Computed values

hexagonal AlTi3N5 (space group P63/mmc); DFT (r2SCAN); unit-cell volume (Z = 2): 243.2 Å³